La<sub>3</sub>Ir<sub>2</sub>Pd<sub>2</sub>Sn<sub>4</sub> in No. 71 by r2SCAN meta-GGA → mean Bader basin volume V<sub>Bader</sub> of La 23.1 Å³, mean Bader basin volume V<sub>Bader</sub> of Ir 23.1 Å³, mean Bader basin volume V<sub>Bader</sub> of Pd 26.4 Å³, mean Bader basin volume V<sub>Bader</sub> of Sn 24.4 Å³
BaCu<sub>10</sub>MnSb<sub>4</sub>S<sub>13</sub> in No. 42 by HSE06 hybrid DFT → formation energy from the elements -0.49 eV per atom
junction between In<sub>0.8125</sub>Al<sub>0.1875</sub>As<sub>0.1875</sub>Sb<sub>0.8125</sub> and In<sub>0.5625</sub>Al<sub>0.4375</sub>Sb (substrate: InAs<sub>0.125</sub>Sb<sub>0.875</sub>(001)) by HSE06 + spin-orbit coupling → CBO (In<sub>0.5625</sub>Al<sub>0.4375</sub>Sb − In<sub>0.8125</sub>Al<sub>0.1875</sub>As<sub>0.1875</sub>Sb<sub>0.8125</sub>) 0.488 eV, VBO (In<sub>0.8125</sub>Al<sub>0.1875</sub>As<sub>0.1875</sub>Sb<sub>0.8125</sub> − In<sub>0.5625</sub>Al<sub>0.4375</sub>Sb) 0.00490 eV, calculated energy gap of In<sub>0.8125</sub>Al<sub>0.1875</sub>As<sub>0.1875</sub>Sb<sub>0.8125</sub> 0.211 eV, calculated energy gap of In<sub>0.5625</sub>Al<sub>0.4375</sub>Sb 0.704 eV
Cd<sub>5</sub>(BO<sub>3</sub>)<sub>3</sub>Cl in No. 8 by r2SCAN meta-GGA (remark: signs depend on the cell's orientation) → electronic contribution to the electro-optic coefficient r13 0.37 pm/V, electronic contribution to the electro-optic coefficient r11 0.54 pm/V, electronic contribution to the electro-optic coefficient r62 -0.75 pm/V, electronic contribution to the electro-optic coefficient r33 0.20 pm/V, electronic contribution to the electro-optic coefficient r31 0.49 pm/V, electronic contribution to the electro-optic coefficient r23 -0.52 pm/V